Calculated properties

HgZn3Se4 in Pmn21 was studied in r²SCAN+rVV10, where its d<sub>NN</sub>(Zn–Se) equals 2.43 Å and its d<sub>NN</sub>(Hg–Se) equals 2.64 Å.
Within r²SCAN+rVV10, C5H8N2O in P-1 is found to have a d<sub>NN</sub>(H–N) of 1.01 Å, a d<sub>NN</sub>(C–H) of 1.09 Å, a d<sub>NN</sub>(C–N) of 1.15 Å, a d<sub>NN</sub>(C–O) of 1.23 Å and a shortest C–C bond length of 1.46 Å.